Calculated properties

Sr2PdPtO6 (space group R-3) was studied in DFT (r2SCAN), where its per-axis rms displacement of Sr atoms from equilibrium at 298 K equals 0.082 Å, its per-axis rms displacement of Pd atoms from equilibrium at 298 K equals 0.056 Å, its per-axis rms displacement of Pt atoms from equilibrium at 298 K equals 0.055 Å and its per-axis rms displacement of O atoms from equilibrium at 298 K equals 0.129 Å.

triclinic thallium rhenium bromide (Tl₂ReBr₆) (space group No. 2) was studied in r2SCAN+rVV10 shifted to the HSE06 gap, where its computed offset of the absorption onset above the band gap equals 0.20 eV, its direct-transition absorption onset at α = 10 × 10⁴ cm⁻¹ equals 2.79 eV, its α_direct at λ = 589 nm equals 0.00 per μm and its η_max of an ideal 0.5 μm thick solar cell (direct transitions only) equals 7.2 %.

Li6Nd(BO3)3 (space group P21/c) was studied in DFT (r2SCAN), where its CBM effective mass equals 0.73 m_e.

Within r2SCAN+rVV10, monoclinic strontium bismuth gallium sulfide (SrBiGaS₄) (space group No. 11) is found to have a ⟨V_Bader⟩(Sr) of 19.2 Å3, a ⟨V_Bader⟩(Bi) of 22.0 Å3, a ⟨V_Bader⟩(Ga) of 11.4 Å3 and a ⟨V_Bader⟩(S) of 29.4 Å3.

monoclinic Sc₆C₃As (space group No. 11) was studied in DFT (r2SCAN), where its normalized first moment of the occupied As 4p projected density of states about EF equals -3.44 eV.

Bi2Te2Se on PtO2 was studied in r2SCAN+rVV10 with HSE06 band edges (remark: this method failed a lab check: barrier for holes), where its Ev(PtO₂) - Ev(Bi₂Te₂Se) equals -2.255 eV.

pauflerite (VO(SO₄)) was studied in r2SCAN+U, where its linear pressure coefficient of Eg equals -28.4 meV/GPa, its computed hydrostatic deformation potential of the gap (dE_g/dlnV) equals 1.50 eV, its computed slope of the minimum direct gap vs. ln(V/V0) equals 2.01 eV, its volume scaling exponent of the magnetic moment equals 0.16 and its incompressibility K equals 52.9 GPa.

Zr3Hg (space group Pm-3n) was studied in PBEsol + SOC, where its superconducting transition temperature for μ* = 0.10 equals 0.00 K and its superconducting transition temperature for μ* = 0.16 equals 0.00 K.

monoclinic Ca₂Rh₂In intermetallic (space group No. 15) was studied in DFT (r2SCAN), where its width of the energy range where the principal components of Re ε differ in sign equals 0.00 eV and its average imaginary part of the interband relative permittivity (800–2500 nm) equals 29.

cubic rubidium potassium manganese hydride (RbK₂MnH₆) (space group No. 225) was studied in DFT (r2SCAN), where its total magnetic moment per atom equals 0.00 μ_B/atom.

tetragonal sodium mercury oxide (Na₂HgO₂) (space group No. 139) (under uniaxial strain of -0.5% in the [100] direction) was studied in DFT-PBEsol, where its strain energy equals 0.136 meV/atom and its axial stress under uniaxial loading (tensile positive) equals -0.353 GPa.

tetragonal PtCu₂Zn intermetallic (space group No. 119) was studied in DFT (r2SCAN), where its L* value equals 84, its color coordinate a* equals 0.00, its color parameter b* equals 6 and its CIELAB chroma C* equals 6.

Within DFT (r2SCAN), hexagonal vanadium molybdenum boride (V₂MoB₆) (space group No. 191) is found to have an unscreened plasma energy of the conduction electrons of 5.64 eV, a lowest unscreened intraband plasma energy over electric-field directions of 5.08 eV, a −ε1/ε2 at 633 nm of 0.91, a fraction of incident sunlight absorbed by an opaque specimen of 32 %, a visible light transmission (VLT) through a 10 nm film of 28 % and a width of the energy range where the principal components of Re ε differ in sign of 0.00 eV.

Within r2SCAN+rVV10 shifted to the HSE06 gap, tetragonal rubidium niobium bromide (Rb₂NbBr₆) (space group No. 139) is found to have a computed offset of the absorption onset above the band gap of 0.27 eV, a direct-transition absorption onset at α = 10 × 10⁴ cm⁻¹ of 3.00 eV, an α_direct at λ = 589 nm of 0.16 per μm and a η_max of an ideal 0.5 μm thick solar cell (direct transitions only) of 6.3 %.

Within r2SCAN+U, Ba2FeNbO6 (space group P-3m1) is found to have a distance to the convex hull of 22 meV/atom and a ρ of 6.23 g/cm3.

Within r2SCAN+rVV10, rhombohedral yttrium selenide (Y₂Se₃) (space group No. 167) is found to have a total magnetic moment per atom of 0.00 μ_B/atom.